{"formula": "CoNiCuAl3", "sg": "P4mm", "case": "(110) surface, 6.1 Å film", "xc": "hybrid DFT (HSE06)", "remark": "doubtful: it includes the strain energy of another functional's geometry", "surface energy σ [J/m2]": 1.60}
{"formula": "ScNiPtSn", "sg": "F-43m, no. 216", "xc": "DFT (r2SCAN)", "computed E_g [eV]": 0.00}